First-principles data

Na2BSO4F3 (P-1), at 300 K by DFT (r2SCAN) -> a-axis κ_ph within one 100 nm crystallite 0.87 W/m·K, b-axis lattice thermal conductivity of a single 100 nm grain 1.1 W/m·K, lattice thermal conductivity along the c axis within a single 100 nm grain 1.1 W/m·K
BiTeSe (C2/m), at 600 K by r2SCAN+rVV10 -> a-axis κ_ph within one 100 nm crystallite 0.46 W/m·K, b-axis lattice thermal conductivity of a single 100 nm grain 1.0 W/m·K, lattice thermal conductivity along the c axis within a single 100 nm grain 0.46 W/m·K
IrSF (R3m), at 600 K by r2SCAN+rVV10 -> a-axis κ_ph within one 100 nm crystallite 12 W/m·K, b-axis lattice thermal conductivity of a single 100 nm grain 12 W/m·K, lattice thermal conductivity along the c axis within a single 100 nm grain 0.69 W/m·K
Ba6SrZr(BO3)6 (R-3), at 300 K by DFT (r2SCAN) -> a-axis κ_ph within one 100 nm crystallite 1.1 W/m·K, b-axis lattice thermal conductivity of a single 100 nm grain 1.1 W/m·K, lattice thermal conductivity along the c axis within a single 100 nm grain 1.3 W/m·K
Sr2(O2)F2 (C2/m), at 300 K by DFT (r2SCAN) -> a-axis κ_ph within one 100 nm crystallite 4.0 W/m·K, b-axis lattice thermal conductivity of a single 100 nm grain 3.6 W/m·K, lattice thermal conductivity along the c axis within a single 100 nm grain 4.1 W/m·K
NaSnN (P63mc), at 300 K by r2SCAN+rVV10 -> a-axis κ_ph within one 100 nm crystallite 14 W/m·K, b-axis lattice thermal conductivity of a single 100 nm grain 14 W/m·K, lattice thermal conductivity along the c axis within a single 100 nm grain 2.2 W/m·K
Co3V2O8 (Cmc2_1), at 300 K by r2SCAN+U -> a-axis κ_ph within one 100 nm crystallite 4.5 W/m·K, b-axis lattice thermal conductivity of a single 100 nm grain 3.6 W/m·K, lattice thermal conductivity along the c axis within a single 100 nm grain 4.7 W/m·K
Zn2SiO5 (Imm2), at 600 K by DFT (r2SCAN) -> a-axis κ_ph within one 100 nm crystallite 1.5 W/m·K, b-axis lattice thermal conductivity of a single 100 nm grain 1.7 W/m·K, lattice thermal conductivity along the c axis within a single 100 nm grain 1.5 W/m·K
open-framework Si (Si24) (Cmcm), at 600 K by DFT (r2SCAN) -> a-axis κ_ph within one 100 nm crystallite 20 W/m·K, b-axis lattice thermal conductivity of a single 100 nm grain 13 W/m·K, lattice thermal conductivity along the c axis within a single 100 nm grain 6.1 W/m·K
Mg6Sn2Ge (Immm), at 600 K by DFT (r2SCAN) -> a-axis κ_ph within one 100 nm crystallite 2.2 W/m·K, b-axis lattice thermal conductivity of a single 100 nm grain 2.0 W/m·K, lattice thermal conductivity along the c axis within a single 100 nm grain 1.9 W/m·K
CrMo2Se4S2 (Pc), at 300 K by r2SCAN+rVV10 (remark: metallic, and in good metals electrons carry most of the heat; the lattice part leaves out scattering by electrons, so may be too high) -> a-axis κ_ph within one 100 nm crystallite 0.56 W/m·K, b-axis lattice thermal conductivity of a single 100 nm grain 21 W/m·K, lattice thermal conductivity along the c axis within a single 100 nm grain 21 W/m·K
Cu11V6O26 (P-1), at 300 K by DFT (r2SCAN) -> a-axis κ_ph within one 100 nm crystallite 1.6 W/m·K, b-axis lattice thermal conductivity of a single 100 nm grain 1.3 W/m·K, lattice thermal conductivity along the c axis within a single 100 nm grain 2.2 W/m·K
YMgCrS4 (Imma), at 600 K by DFT (r2SCAN) -> a-axis κ_ph within one 100 nm crystallite 2.8 W/m·K, b-axis lattice thermal conductivity of a single 100 nm grain 3.0 W/m·K, lattice thermal conductivity along the c axis within a single 100 nm grain 2.2 W/m·K
BaIn2Se4 (I422), at 600 K by r2SCAN+rVV10 -> a-axis κ_ph within one 100 nm crystallite 0.52 W/m·K, b-axis lattice thermal conductivity of a single 100 nm grain 0.52 W/m·K, lattice thermal conductivity along the c axis within a single 100 nm grain 1.4 W/m·K
Mn2P2S7 (C2), at 600 K by DFT (r2SCAN) -> a-axis κ_ph within one 100 nm crystallite 0.95 W/m·K, b-axis lattice thermal conductivity of a single 100 nm grain 0.77 W/m·K, lattice thermal conductivity along the c axis within a single 100 nm grain 0.93 W/m·K
KPdPS4 (P4_2/mnm), at 300 K by r2SCAN+rVV10 -> a-axis κ_ph within one 100 nm crystallite 1.4 W/m·K, b-axis lattice thermal conductivity of a single 100 nm grain 1.4 W/m·K, lattice thermal conductivity along the c axis within a single 100 nm grain 0.31 W/m·K
RbScO2 (P6_3/mmc), at 600 K by DFT (r2SCAN) -> a-axis κ_ph within one 100 nm crystallite 4.1 W/m·K, b-axis lattice thermal conductivity of a single 100 nm grain 4.1 W/m·K, lattice thermal conductivity along the c axis within a single 100 nm grain 2.2 W/m·K
BaTi2O5 (Pnma), at 300 K by DFT (r2SCAN) -> a-axis κ_ph within one 100 nm crystallite 1.9 W/m·K, b-axis lattice thermal conductivity of a single 100 nm grain 4.1 W/m·K, lattice thermal conductivity along the c axis within a single 100 nm grain 2.6 W/m·K
Ca2PdO4 (Pbam), at 300 K by DFT (r2SCAN) -> a-axis κ_ph within one 100 nm crystallite 5.8 W/m·K, b-axis lattice thermal conductivity of a single 100 nm grain 5.7 W/m·K, lattice thermal conductivity along the c axis within a single 100 nm grain 17 W/m·K
LaSeF (P6_3/mmc), at 600 K by DFT (r2SCAN) -> a-axis κ_ph within one 100 nm crystallite 2.1 W/m·K, b-axis lattice thermal conductivity of a single 100 nm grain 2.1 W/m·K, lattice thermal conductivity along the c axis within a single 100 nm grain 1.9 W/m·K
Cd5Te4S (R3m), at 300 K by r2SCAN+rVV10 -> a-axis κ_ph within one 100 nm crystallite 1.8 W/m·K, b-axis lattice thermal conductivity of a single 100 nm grain 1.8 W/m·K, lattice thermal conductivity along the c axis within a single 100 nm grain 1.4 W/m·K
γ0-Li2MgSiO4, at 600 K by DFT (r2SCAN) -> a-axis κ_ph within one 100 nm crystallite 4.4 W/m·K, b-axis lattice thermal conductivity of a single 100 nm grain 3.9 W/m·K, lattice thermal conductivity along the c axis within a single 100 nm grain 4.3 W/m·K
CoGaAlO4 (P4_122), at 300 K by r2SCAN+U -> a-axis κ_ph within one 100 nm crystallite 7.9 W/m·K, b-axis lattice thermal conductivity of a single 100 nm grain 7.9 W/m·K, lattice thermal conductivity along the c axis within a single 100 nm grain 8.9 W/m·K
GaSe2 (P-1), at 600 K by r2SCAN+rVV10 -> a-axis κ_ph within one 100 nm crystallite 2.6 W/m·K, b-axis lattice thermal conductivity of a single 100 nm grain 0.39 W/m·K, lattice thermal conductivity along the c axis within a single 100 nm grain 1.6 W/m·K
Pt3Ge2 (Pnma), at 300 K by DFT (r2SCAN) (remark: metallic, and in good metals electrons carry most of the heat; the lattice part leaves out scattering by electrons, so may be too high) -> a-axis κ_ph within one 100 nm crystallite 0.92 W/m·K, b-axis lattice thermal conductivity of a single 100 nm grain 1.3 W/m·K, lattice thermal conductivity along the c axis within a single 100 nm grain 1.0 W/m·K
Li2ZnSiO4 (Pmn2_1), at 600 K by DFT (r2SCAN) -> a-axis κ_ph within one 100 nm crystallite 5.9 W/m·K, b-axis lattice thermal conductivity of a single 100 nm grain 3.1 W/m·K, lattice thermal conductivity along the c axis within a single 100 nm grain 4.7 W/m·K
calcite-type YbBO3, at 300 K by DFT (r2SCAN) -> a-axis κ_ph within one 100 nm crystallite 3.8 W/m·K, b-axis lattice thermal conductivity of a single 100 nm grain 3.8 W/m·K, lattice thermal conductivity along the c axis within a single 100 nm grain 4.0 W/m·K
CaPd(CO3)2 (R-3), at 300 K by DFT (r2SCAN) -> a-axis κ_ph within one 100 nm crystallite 4.3 W/m·K, b-axis lattice thermal conductivity of a single 100 nm grain 4.3 W/m·K, lattice thermal conductivity along the c axis within a single 100 nm grain 3.4 W/m·K
SrGeS2 (Pm), at 600 K by DFT (r2SCAN) -> a-axis κ_ph within one 100 nm crystallite 1.0 W/m·K, b-axis lattice thermal conductivity of a single 100 nm grain 1.4 W/m·K, lattice thermal conductivity along the c axis within a single 100 nm grain 1.1 W/m·K
SrCuP2O7 (P2_1/c), at 300 K by DFT (r2SCAN) -> a-axis κ_ph within one 100 nm crystallite 1.6 W/m·K, b-axis lattice thermal conductivity of a single 100 nm grain 2.1 W/m·K, lattice thermal conductivity along the c axis within a single 100 nm grain 2.1 W/m·K
KAgO (I4/mmm), at 300 K by DFT (r2SCAN) -> a-axis κ_ph within one 100 nm crystallite 1.9 W/m·K, b-axis lattice thermal conductivity of a single 100 nm grain 1.9 W/m·K, lattice thermal conductivity along the c axis within a single 100 nm grain 1.7 W/m·K
ScIn3S6 (R3), at 300 K by DFT (r2SCAN) -> a-axis κ_ph within one 100 nm crystallite 1.7 W/m·K, b-axis lattice thermal conductivity of a single 100 nm grain 1.7 W/m·K, lattice thermal conductivity along the c axis within a single 100 nm grain 1.9 W/m·K